formula; symmetry; theory; result
TiNbSnC; P63mc; r²SCAN; "absorption cross section per unit volume of a small sphere in water from 400 to 700 nm 13 μm²/μm³; absorption cross section per unit volume of a small sphere in water from 700 to 1350 nm 6.7 μm²/μm³"
LuAu4; I4/m; r²SCAN; phonon energy ħω below which 50% of the resistivity ρ(77 K) arises 8.3 meV
Fe2AsI8; Cm; r²SCAN+U+rVV10; "ΔE_hull 86 meV per atom; density 4.74 g/cc; DFT+SOC formation energy -0.211 eV/atom"
KCr(PO4)F; Pna21; r²SCAN+U; "bandgap pressure coefficient αP 37.6 meV/GPa; theoretical band-gap deformation potential dE_g/d ln V -3.27 eV; theoretical direct band gap deformation potential ∂Eg,dir/∂ln V -3.45 eV; volume dependence of the magnetic moment, ∂ln m/∂ln V 0.06; incompressibility K 86.9 GPa"